First-principles data

CaNpTiO6 (P-31c, #163) / r2SCAN+U / electric field gradient Vzz at Ca: -0.125 ×10²¹ V/m² / (Vxx − Vyy)/Vzz at the Ca site: 0.00 / magnitude of CQ(Ca): 0.123 MHz / frequency of the uppermost Ca NQR line: 0.026 MHz / electric field gradient Vzz at Ti: 1.48 ×10²¹ V/m² / (Vxx − Vyy)/Vzz at the Ti site: 0.00
Ta3NbRu2 (Cmmm, #65) / r2SCAN / electric field gradient Vzz at Nb: -9.77 ×10²¹ V/m² / (Vxx − Vyy)/Vzz at the Nb site: 0.19 / magnitude of CQ(Nb): 75.6 MHz / frequency of the uppermost Nb NQR line: 12.6 MHz / electric field gradient Vzz at Ru: 5.99 ×10²¹ V/m² / (Vxx − Vyy)/Vzz at the Ru site: 0.05
NaBa3O2 (Cmcm) / r2SCAN+rVV10 / electric field gradient Vzz at Na: -0.30 ×10²¹ V/m² / (Vxx − Vyy)/Vzz at the Na site: 0.05 / magnitude of CQ(Na): 0.746 MHz / frequency of the uppermost Na NQR line: 0.373 MHz / electric field gradient Vzz at O: -1.20 ×10²¹ V/m² / (Vxx − Vyy)/Vzz at the O site: 0.40
La5Cu4As4O4Cl2 (I4/mmm) / r2SCAN / electric field gradient Vzz at Cu: -3.96 ×10²¹ V/m² / (Vxx − Vyy)/Vzz at the Cu site: 0.45 / magnitude of CQ(Cu): 21.0 MHz / frequency of the uppermost Cu NQR line: 10.9 MHz / electric field gradient Vzz at O: 0.42 ×10²¹ V/m² / (Vxx − Vyy)/Vzz at the O site: 0.85
ScW2Tc3 (P4/mmm, #123) / r2SCAN / electric field gradient Vzz at Sc: 0.18 ×10²¹ V/m² / (Vxx − Vyy)/Vzz at the Sc site: 0.00 / magnitude of CQ(Sc): 0.939 MHz / frequency of the uppermost Sc NQR line: 0.201 MHz / electric field gradient Vzz at W: 1.72 ×10²¹ V/m² / (Vxx − Vyy)/Vzz at the W site: 0.00
SrPdPt2Ga2 (P-3m1, #164) / r2SCAN / electric field gradient Vzz at Ga: 8.74 ×10²¹ V/m² / (Vxx − Vyy)/Vzz at the Ga site: 0.00 / magnitude of CQ(Ga): 36.1 MHz / frequency of the uppermost Ga NQR line: 18.1 MHz
K6NbP4 (P63mc, #186) / r2SCAN+rVV10 / electric field gradient Vzz at Nb: 1.07 ×10²¹ V/m² / (Vxx − Vyy)/Vzz at the Nb site: 0.00 / magnitude of CQ(Nb): 8.26 MHz / frequency of the uppermost Nb NQR line: 1.38 MHz
Ti3Rh2Au (P4/mmm, #123) / r2SCAN / electric field gradient Vzz at Rh: 2.39 ×10²¹ V/m² / (Vxx − Vyy)/Vzz at the Rh site: 0.00
Cu3MnSe2S2 (C2, #5) / r2SCAN / electric field gradient Vzz at Mn: -1.86 ×10²¹ V/m² / (Vxx − Vyy)/Vzz at the Mn site: 0.92 / magnitude of CQ(Mn): 14.8 MHz / frequency of the uppermost Mn NQR line: 3.97 MHz / electric field gradient Vzz at Se: -0.65 ×10²¹ V/m² / (Vxx − Vyy)/Vzz at the Se site: 0.68
TaNiRhPd (Pmmm, #47) / r2SCAN / electric field gradient Vzz at Ta: 1.56 ×10²¹ V/m² / (Vxx − Vyy)/Vzz at the Ta site: 0.69 / magnitude of CQ(Ta): 120 MHz / frequency of the uppermost Ta NQR line: 24.4 MHz / electric field gradient Vzz at Ni: -4.48 ×10²¹ V/m² / (Vxx − Vyy)/Vzz at the Ni site: 0.15
KAs4O6(N3) (P6/mmm, #191) / r2SCAN / electric field gradient Vzz at K: 0.94 ×10²¹ V/m² / (Vxx − Vyy)/Vzz at the K site: 0.00 / magnitude of CQ(K): 1.36 MHz / frequency of the uppermost K NQR line: 0.682 MHz / electric field gradient Vzz at As: -26.1 ×10²¹ V/m² / (Vxx − Vyy)/Vzz at the As site: 0.00
La8C3NCl4 (R-3m, #166) / r2SCAN / electric field gradient Vzz at C: 0.58 ×10²¹ V/m² / (Vxx − Vyy)/Vzz at the C site: 0.11 / electric field gradient Vzz at N: 0.44 ×10²¹ V/m² / (Vxx − Vyy)/Vzz at the N site: 0.00 / magnitude of CQ(N): 0.217 MHz / frequency of the uppermost N NQR line: 0.163 MHz